Simulation summary

* Sc2Cu2Ga in P4/mbm: PET-OMat-S (machine-learned potential) unit cell volume (10 atoms) 170.6 Å³
* Y3Cu2Pd2Ga4 in Cm: DFT-PBEsol unit cell volume 396.6 Å³, number of atoms in the cell 22, volume per atom 18.03 Å³